First-principles data

[r2SCAN+D3(BJ)] intermetallic ZnInAl (P4/nmm): unit-cell volume (6 atoms) = 111.2 Å³, volume per atom = 18.53 Å³
[HSE06 hybrid DFT] YHf2Rh3 (P4/mmm): cell volume V (6 atoms) = 109.8 Å³, volume per atom = 18.31 Å³